Computed values

hexagonal Re$_6$OsPd [P-6m2, #187] by DFT-r2SCAN -> unit-cell volume 116.2 Å³, number of formula units Z 1
Y10Au3As8O10 [I4] by DFT-r2SCAN -> conventional cell volume (Z = 2) 1132 Å³
orthorhombic RuBi$_2$ [Pnnm, #58] by DFT-PBEsol -> unit cell volume 141.0 Å³, number of atoms in the cell 6
full-Heusler Ru$_2$TiGe by DFT-HSE06 -> cell volume V (Z = 4) 217.4 Å³
orthorhombic IrAsSe [Pca2$_1$, #29] by r2SCAN+rVV10 -> unit cell volume (36 atoms) 633.6 Å³
tetragonal LuCo$_2$Si$_2$ [I4/mmm, #139] by DFT-r2SCAN -> cell volume 139.0 Å³, number of formula units Z 2
tetragonal Cs$_3$InBr$_4$ [I4/mmm, #139] by r2SCAN-L -> volume of the unit cell (16 atoms) 720.6 Å³
hexagonal ScCu$_2$Al$_3$ [P6/mmm, #191] by DFT-r2SCAN -> cell volume V 93.41 Å³, number of atoms in the cell 6, volume per atom 15.57 Å³
Sc3Al3PNO6 [Cm] by r2SCAN+D3(BJ)-ATM -> volume of the unit cell (28 atoms) 330.9 Å³, volume per atom 11.82 Å³
monoclinic Si$_8$Ge$_3$C [Pm, #6] by DFT-PBEsol -> unit cell volume (12 atoms) 214.6 Å³, volume per atom 17.88 Å³
zircon ScVO$_4$ by DFT-r2SCAN -> conventional cell volume (Z = 4) 283.4 Å³, volume per atom 11.81 Å³
cubic ScCrF$_6$ [Fm-3m, #225] by DFT-r2SCAN -> unit cell volume 479.4 Å³, number of atoms in the cell 32
cubic AuInSn [F-43m, #216] by DFT-PBEsol -> unit cell volume (12 atoms) 287.7 Å³
orthorhombic SrCd$_6$ZnAg$_3$ [Amm2, #38] by DFT-PBEsol -> unit cell volume (Z = 2) 469.2 Å³
La2RuSe [P4mm] by r2SCAN+rVV10 -> unit-cell volume 110.4 Å³, number of formula units Z 1
rhombohedral Mg$_2$SSe [R3m, #160] by PET-OMat-S (machine-learned potential) -> conventional cell volume (hexagonal axes) 299.8 Å³, number of atoms in the cell 12